First-principles data

Hf3ZrN4 (P4/mmm) by PET-OMAD-S (machine-learned potential) → lowest zone-centre optic mode frequency (negative when imaginary) 103.4 cm-1, coefficient of linear expansion at 300 K averaged over the three principal axes 5.384 ×10⁻⁶ K⁻¹, CTE perpendicular to c at 300 K 5.811 ×10⁻⁶ K⁻¹, linear thermal expansivity along c at 300 K 4.531 ×10⁻⁶ K⁻¹, Grüneisen γ(300 K) 1.488, isobaric heat capacity C_p at T = 300 K 157.92 J/(mol K)